First-principles data

Ti4Sn2C3 (#164) was studied in r²SCAN, where its conventional cell volume (Z = 1) equals 123.6 Å³ and its volume per atom equals 13.73 Å³.

Within GGA-PBEsol, AlTi4N3 (#194) is found to have a unit cell volume (16 atoms) of 176.8 Å³.